DFT results

P11H3 [Cm] by r2SCAN+rVV10 => mean Bader charge (P) 0.13 e, mean Bader charge (H) -0.46 e
intermetallic Y2HfRh5Ga2 [P4/mbm] by r²SCAN => mean Bader charge (Y) 1.74 e, mean Bader charge (Hf) 1.67 e, mean Bader charge (Rh) -1.12 e, mean Bader charge (Ga) 0.23 e
C7H5KO5S [P-1] by r2SCAN+rVV10 => mean Bader charge (K) 0.90 e, mean Bader charge (H) 0.20 e, mean Bader charge (C) 0.20 e, mean Bader charge (O) -1.34 e, mean Bader charge (S) 3.40 e
Fr3LaCl6 [P42/m] by r2SCAN+rVV10 => mean Bader charge (Fr) 0.88 e, mean Bader charge (La) 2.09 e, mean Bader charge (Cl) -0.79 e
intermetallic CeCu2Sn2 [P4/nmm] by r²SCAN => mean Bader charge (Ce) 1.50 e, mean Bader charge (Cu) -0.43 e, mean Bader charge (Sn) -0.32 e
intermetallic UCoGa5 [P4/mmm] by r²SCAN => mean Bader charge (U) 1.20 e, mean Bader charge (Co) -0.51 e, mean Bader charge (Ga) -0.14 e
Ru2Rh4Pd [R-3m] by r²SCAN => mean Bader charge (Ru) 0.16 e, mean Bader charge (Rh) -0.06 e, mean Bader charge (Pd) -0.08 e
ZrNb5C5 (zirconium niobium carbide) [C2/m] by r²SCAN => mean Bader charge (Zr) 1.97 e, mean Bader charge (Nb) 1.51 e, mean Bader charge (C) -1.90 e
Ca2Ru2BP2 [C2/m] by r²SCAN => mean Bader charge (Ca) 1.43 e, mean Bader charge (Ru) -0.45 e, mean Bader charge (B) -0.29 e, mean Bader charge (P) -0.84 e
intermetallic YAg2Au8 [C2/m] by r²SCAN => mean Bader charge (Y) 1.85 e, mean Bader charge (Ag) 0.25 e, mean Bader charge (Au) -0.29 e
Y2PtN2 (yttrium platinum nitride) [I4/mmm] by r²SCAN => mean Bader charge (Y) 1.96 e, mean Bader charge (Pt) -0.50 e, mean Bader charge (N) -1.71 e
C8H8OS2 [P-1] by r2SCAN+rVV10 => mean Bader charge (C) 0.06 e, mean Bader charge (H) 0.04 e, mean Bader charge (O) -1.15 e, mean Bader charge (S) 0.17 e
KYCl4 [P2/c] by r2SCAN+rVV10 => mean Bader charge (K) 0.87 e, mean Bader charge (Y) 2.18 e, mean Bader charge (Cl) -0.76 e
Na2LiAg3Cl6 (sodium lithium silver chloride) [C2/m] by r²SCAN => mean Bader charge (Na) 0.88 e, mean Bader charge (Li) 0.92 e, mean Bader charge (Ag) 0.62 e, mean Bader charge (Cl) -0.76 e
BiMg2InO6 (bismuth magnesium indium oxide) [R3] by r²SCAN => mean Bader charge (Bi) 2.56 e, mean Bader charge (Mg) 1.76 e, mean Bader charge (In) 1.97 e, mean Bader charge (O) -1.34 e
Nb3VO8 (niobium vanadium oxide) [Cm] by r2SCAN+U => mean Bader charge (Nb) 2.69 e, mean Bader charge (V) 1.72 e, mean Bader charge (O) -1.22 e